Calculated properties

| Crystal | Space group | Theory | Result |
|---|---|---|---|
| Tl2AgSbCl6 | P2_1/c, no. 14 | r2SCAN+rVV10 | volume per atom 27.6 Å3/atom |
| lutetium indium oxide (LuInO3) | P6_3cm, no. 185 | HSE06 | computed electronic band gap 3.37 eV |